Computed values

According to r2SCAN+rVV10, monoclinic YBa₂CsI₈ in #10 has a V_zz(Cs) of 5.24 ×10²¹ V/m², an asymmetry parameter η of the Cs EFG tensor of 0.61, a magnitude of e²qQ/h at the Cs site of 0.435 MHz, a highest Cs NQR frequency of 0.090 MHz, a V_zz(Ba) of 5.52 ×10²¹ V/m² and an asymmetry parameter η of the Ba EFG tensor of 0.31.
At the LDA level, hexagonal Nb₂SiB in #194 shows a DOS within ~0.4 eV of E_F of 0.431 states/eV per atom.